We ran r2SCAN+rVV10 on C14H15N3O4 (space group P-1) and found that its cell volume V is 634.3 Å³ and its number of atoms in the cell is 72.
When orthorhombic SiSn (space group Pmma) is calculated with DFT-LDA, the unit-cell volume (4 atoms) is 105.7 Å³ and the volume per atom is 26.41 Å³.